DFT results

Compound & Space group & Method & Mean Bader basin volume (Cr) [Å³] & Mean Bader basin volume (Ir) [Å³] & Mean Bader basin volume (Cu) [Å³] & Mean Bader basin volume (Ga) [Å³] \\
\hline
CrIr4CuGa2 & P4/mmm, tetragonal & r2SCAN meta-GGA & 8.8 & 17.5 & 9.7 & 9.7 \\